HSE06 predicts that NiCo3Cr8S16 [R3m] has a computed band-gap energy of 1.67 eV.

r2SCAN+rVV10 predicts that Sr2CaP2 [Cmc21, orthorhombic] (at T = 600 K) has a phonon thermal conductivity (κ_ph) of 1.1 W/mK, an isotopically pure κ_ph of 1.1 W/mK, a lattice thermal conductivity including grain-boundary scattering (100 nm grains) of 0.87 W/mK, a thermal diffusivity of the lattice of 0.78 mm²/s, a ρc_v of 1.37 MJ/(m³ K) and a heat-capacity-weighted anharmonic linewidth (% of frequency) of 5.1.

r2SCAN predicts that V6Cr5Ga [Immm] has a net spin moment of 0.05 Bohr magnetons per atom.

r2SCAN gives indium triphosphide [R-3m, rhombohedral] an incompressibility of 59 GPa.

HSE06 predicts that chalcopyrite lithium gallium telluride has a mean atomic volume of 29.9 Å3/atom.

HSE06 gives the (010) face of Ca3Si2As4 [P21/c, monoclinic] (terminated by Ca2As over As, from the bulk band edges) a surface ionization potential of 4.61 eV.

r2SCAN gives Hg2RhF8 [P-1, triclinic] an electron m* at 13° relative to the a–b plane normal of 11 m₀ and an effective mass m_n* for electrons 4° away from the a axis of 15 m₀.

PBEsol gives Ti3Mo2Pd [P4/mmm, tetragonal] a mean atomic volume of 15.3 Å3/atom.

r2SCAN gives Mg2TiSnO6 [R3, rhombohedral] a ρ of 4.799 g/cc, a mean NN distance of 1.971 Å, a cell length a of 5.165 Å, a c of 13.98 Å and an average bond length from Mg to its 3 closest atoms of 2.058 Å.

DD-RSH-CAM gives the In_{Cd} defect in Cu2CdGeSeS3 [Cm, monoclinic] an ε(+/0) − E_v of 1.85 eV and an E_c − ε(+/0) of 0.01 eV.

r2SCAN+rVV10 gives P63mc ZnO(10-10) on I4/mmm Ca2ZnN2(001), fit 2 an interfacial work of separation of 1.35 J/m^2, a d_min (film–substrate) of 2.01 Å and an interface dipole (ID) of 1.99 eV.

r2SCAN predicts that Ti2NbIr [Fm-3m] has an unscreened intraband plasma energy of 6.21 eV, an energy of the lowest-lying plasmon of 13.11 eV, a solar absorptance of an opaque sample of 34 %, a fraction of daylight transmitted by a 10-nm-thick film of 16 % and an average interband contribution to Im(ε) in the 800–2500 nm range of 52.